Computed values

Q: What does r2SCAN+rVV10 give for ScMoCr4 in No. 216?
A: The electronic DOS in a window of about ±0.2 eV centered on the Fermi energy is 0.598 states/eV per atom.

Q: What does r2SCAN+SOC give for a HfIn2(010) slab in No. 65 (6.7 Å thick film) (remark: doubtful)?
A: The electronic DOS in a window of about ±0.2 eV centered on the Fermi energy is 0.472 states/eV per atom.

Q: What does MS0 give for Co4Ga3Sn in No. 123 (uniaxial [100] strain of +1.5%, laterally clamped)?
A: The electronic DOS in a window of about ±0.2 eV centered on the Fermi energy is 0.474 states/eV per atom.

Task: estimate the r2SCAN+SOC result for Rh5Zn4Si in No. 123.
Answer: electronic DOS in a window of about ±0.2 eV centered on the Fermi energy 0.365 states/eV per atom